Calculated properties

crystal & symmetry & theory & calculated band-gap energy [eV] \\
\hline
Mg2Zn2Se3Te & Pm & HSE06 & 2.41 \\